At the r2SCAN level, Sr₃Ca₂Ag₄ (C2/m) shows a visible light transmittance of a 10 nm film of 49 %, an energy width ΔE of the hyperbolic window of 0.00 eV and a ⟨ε2^inter⟩ (800–2500 nm) of 31.
According to r2SCAN, Sr2MgTaO6 (Fm-3m) has an interband contribution to ε2 at 3 eV of 0.06 and an interband contribution to ε2 at 5 eV of 0.08.